| compound | space group | method | remark | result |
|---|---|---|---|---|
| Bi2Ba3O7 | I4/mmm | r2SCAN | - | total magnetic moment 0.00 μB/formula unit |
| Fe2Rb8O7 | P21/c | r2SCAN | - | total magnetic moment 0.00 μB/formula unit |
| L21 Co2MnGe | - | WC | - | magnetic moment per formula unit 5.00 μB |
| GaCuTi | P-6m2 | r2SCAN | - | net moment 0.00 μB/formula unit |
| MnGa2GeO6 | P-6m2 | revTPSS | another spin order may be lower | total spin moment per formula unit 4.51 μB |
| EuI2 | Pnma | HISS | - | magnetic moment 7.00 μB per formula unit |
| PdPtMn2 | Pmmm | PBEsol | - | total magnetic moment 0.00 μB per formula unit |
| Ru2P2S | Pnma | r2SCAN+rVV10 | the magnetic order is undecided | total magnetic moment 0.00 μB per formula unit |